With SevenNet-0 (machine-learned potential), we obtain for In5P4As (Imm2) a unit cell volume of 538.2 Å³, a number of atoms in the cell of 20 and a volume per atom of 26.91 Å³.

Calculations on CuReO4 (Cmcm) with DFT-r2SCAN yield a unit cell volume (Z = 4) of 327.8 Å³.

With DFT-r2SCAN, we obtain for rock-salt HfC a unit cell volume (Z = 4) of 99.92 Å³.

Calculations on orthorhombic NbMo5 (Cmmm) with WC yield a unit cell volume of 189.8 Å³ and a number of atoms in the cell of 12.

Calculations on B2 CoAl with DFT-PBE yield a unit cell volume (2 atoms) of 23.31 Å³.

With DFT-r2SCAN, we obtain for Zr10Al3Sb3 (P-62m) a unit cell volume of 347.0 Å³ and a number of atoms in the cell of 16.

Calculations on rhombohedral perovskite LaCoO3 with DFT-PBEsol yield a unit cell volume (hexagonal axes, 30 atoms) of 324.0 Å³ and a volume per atom of 10.80 Å³.

Calculations on orthorhombic Ni2Pt (Pnma) with DFT-r2SCAN yield a unit cell volume (Z = 4) of 150.0 Å³.

Calculations on Ce2RuBiO6 (P4/mmm) with DFT-PBEsol (remark: doubtful) yield a unit cell volume (10 atoms) of 140.9 Å³ and a volume per atom of 14.09 Å³.

Calculations on tetragonal ZnGa2SnN4 (I-4) with DFT-HSE06 yield a unit cell volume (Z = 2) of 197.6 Å³.

Calculations on AlN (F-43m) with PET-MAD-S 1.6 (machine-learned potential) yield a unit cell volume of 83.48 Å³ and a number of formula units Z of 4.

With PET-OMat-S (machine-learned potential), we obtain for Ru2CuAl3 (P4/mmm) a unit cell volume of 81.06 Å³ and a number of formula units Z of 1.

Calculations on orthorhombic Zr4V8W4C7N (Fmm2) with DFT-PBEsol yield a unit cell volume (96 atoms) of 1156 Å³.

Calculations on orthorhombic Rb2SrBeH6 (Pmc21) with DFT-r2SCAN yield a unit cell volume (Z = 8) of 1371 Å³.

Calculations on hexagonal Mg3Rh3CuGa2 (P-62m) with DFT-r2SCAN yield a unit cell volume (9 atoms) of 130.7 Å³.

Calculations on tetragonal Pt4Ni (I4/mmm) with DFT-PBEsol yield a unit cell volume (10 atoms) of 141.2 Å³.

Calculations on rhombohedral Hf2PtNiGe2 (R3m) with DFT-r2SCAN yield a unit cell volume (hexagonal axes, Z = 3) of 322.1 Å³.

With DFT-r2SCAN, we obtain for tetragonal Hf8Ti25Si15 (I422) a unit cell volume of 1573 Å³ and a number of atoms in the cell of 96.

With r2SCAN+U+rVV10, we obtain for KScCrBr6 (C2/c) a unit cell volume (36 atoms) of 1144 Å³.

With r2SCAN+rVV10, we obtain for monoclinic Ag2HgGeTe3Se (Cm) a unit cell volume (Z = 2) of 478.6 Å³.

With DFT (LDA), we obtain for Cs2NaInF6 (Fm-3m) a unit cell volume of 648.4 Å³ and a number of formula units Z of 4.

With DFT-r2SCAN, we obtain for cubic Pd6HfO8 (Fm-3m) a unit cell volume of 858.0 Å³ and a number of atoms in the cell of 60.

With rVV10, we obtain for triclinic C51H33Cl3O4S4 (P1) a unit cell volume (95 atoms) of 1014 Å³ and a volume per atom of 10.67 Å³.

Calculations on triclinic Y4N2STeSe (P1) with SevenNet-l3i5+D3(BJ) (machine-learned potential) yield a unit cell volume (Z = 1) of 197.0 Å³.